First-principles data

r²SCAN gives TiPd7 (space group I4/mmm) a volume of the unit cell of 237.7 Å³, a number of formula units Z of 2 and a volume per atom of 14.86 Å³.

PET-OMat-S (machine-learned potential) predicts that orthorhombic Hg<sub>5</sub>S<sub>2</sub>Se<sub>2</sub>Te (space group C222, no. 21) has a volume of the unit cell of 1216 Å³, a number of formula units Z of 4 and a volume per atom of 30.39 Å³.

GGA-PBEsol gives InGa2AlSb4 (space group P-42m) a unit cell volume of 241.5 Å³ and a number of formula units Z of 1.

r²SCAN predicts that tetragonal AuCo<sub>2</sub>Nb<sub>2</sub> (space group P4/mbm, no. 127) has a cell volume V of 147.5 Å³, a number of atoms in the cell of 10 and a volume per atom of 14.75 Å³.

LDA predicts that GaAl3AsSb3 (space group Cm) has a unit cell volume of 432.9 Å³ and a number of formula units Z of 2.

GGA-PBEsol predicts that tetragonal Ir<sub>3</sub>Sc<sub>4</sub>Sn (space group P4/mmm, no. 123) has a volume of the unit cell (8 atoms) of 139.8 Å³.

r2SCAN+D3(BJ) predicts that trigonal ordered InTe<sub>0.5</sub>Se<sub>0.5</sub> (space group P-3m1, no. 164) has a unit-cell volume of 262.0 Å³ and a number of atoms in the cell of 8.

GGA-PBEsol gives monoclinic Ag<sub>5</sub>Ga<sub>3</sub> (space group C2/m, no. 12) a unit cell volume of 263.0 Å³, a number of atoms in the cell of 16 and a volume per atom of 16.44 Å³.